{"formula": "Ge2ON2", "sg": "Cmc21", "case": "C on O's site", "xc": "r2SCAN with HSE06 band edges", "remark": "further charges may be stable", "number of unpaired electrons (q = +4)": 0.00, "number of unpaired electrons (q = +3)": 1, "number of unpaired electrons (q = +2)": 0.00, "number of unpaired electrons (q = 0)": 0.00, "number of unpaired electrons (q = -1)": 1}
{"formula": "Ba3Br8Pb", "sg": "I4/mmm, No. 139", "xc": "r2SCAN+rVV10", "centroid of the occupied Br 4p PDOS (E_VBM = 0) [eV]": -1.14}
{"formula": "F7NpTl3", "sg": "Cm, No. 8", "xc": "r2SCAN+U", "ΔE_hull [meV per atom]": 3, "crystal density [g/cm³]": 7.29}
{"formula": "orthorhombic CrB(111) deposited on trigonal Pr2O2S(01-11)", "xc": "r2SCAN+rVV10", "remark": "this method failed a lab check: work of separation", "ideal work of separation (W_sep) [J m⁻²]": 1.56}
{"formula": "LaPtAlO6", "sg": "P312", "case": "at 600 K", "xc": "DFT (r2SCAN)", "intragranular κ_lat along the a axis (grain size 100 nm) [W m-1 K-1]": 1.9, "κL ∥ b (within one 100 nm grain) [W m-1 K-1]": 1.9, "intragranular κ_lat along the c axis (grain size 100 nm) [W m-1 K-1]": 1.7}
{"formula": "As2H3LiO7", "sg": "C2/m, No. 12", "xc": "DFT (r2SCAN)", "bulk/shear modulus ratio": 1.67, "longitudinal sound velocity [km/s]": 4.75, "shear sound velocity [km/s]": 2.74, "average sound velocity [km/s]": 3.04, "Debye temperature TD [K]": 417, "minimal lattice thermal conductivity (k_min) [W m-1 K-1]": 1.2}
{"formula": "Hf2S", "sg": "P63/mmc", "case": "+2.4% uniaxial strain along [11-20]", "xc": "DFT (PBEsol)", "V/N [Å3/atom]": 19}
{"formula": "AgP15", "sg": "P-1", "case": "at 300 K", "xc": "r2SCAN+rVV10", "median speed of the phonons responsible for heat conduction along the hardest heat-flow direction [km/s]": 1.4, "median heat-carrier lifetime in the least thermally conductive direction [ps]": 23}
{"formula": "LaN4Rb2Re", "sg": "I-4, No. 82", "xc": "DFT (r2SCAN)", "average electron effective mass [m₀]": 0.70}
{"formula": "hafnium diselenide", "sg": "R-3m, No. 166", "case": "2D sheet, 2L", "xc": "DFT-LDA", "valence band maximum below the vacuum level [eV]": 5.5}
{"formula": "ordered Mg0.5Zn0.5O", "sg": "Pmc21, No. 26", "xc": "DFT (r2SCAN)", "average phonon frequency of the Mg atoms [cm-1]": 359, "average phonon frequency of the Zn atoms [cm-1]": 186, "average phonon frequency of the O atoms [cm-1]": 451}
{"formula": "Al4LaPt2", "sg": "Pnma, No. 62", "xc": "DFT (r2SCAN)", "shear elastic modulus [GPa]": 50.8, "tensile modulus [GPa]": 133, "Poisson's ratio σ": 0.31, "crystal density [g/cm³]": 8.06, "bulk modulus B [GPa]": 115, "A^U": 0.10}